Simulation summary

| Compound | Symmetry | Theory | Volume of the conventional unit cell (Z = 8) [Å³] | Volume per atom [Å³] |
|---|---|---|---|---|
| HfO(SeO₃) | C2/c, No. 15 | r2SCAN+D4 | 722.9 | 15.06 |